DFT results

Compound & Symmetry & Functional & Result \\
\hline
V₉S₈ & No. 1 & GGA-PBEsol & unit cell volume (Z = 1) 243.8 Å³ \\
MgYPdCu & No. 216 & GGA-PBEsol & unit cell volume (Z = 4) 290.9 Å³ \\